Simulation summary

RbSrScCl6 [P-31c]
functional: r²SCAN+rVV10
main component Vzz of the EFG tensor at Rb: 0.198 ×10²¹ V/m²
asymmetry parameter of the electric field gradient at Rb: 0.00
magnitude of e²qQ/h at the Rb site: 0.638 MHz
max. NQR freq. (Rb): 0.319 MHz
main component Vzz of the EFG tensor at Sr: 3.22 ×10²¹ V/m²
asymmetry parameter of the electric field gradient at Sr: 0.00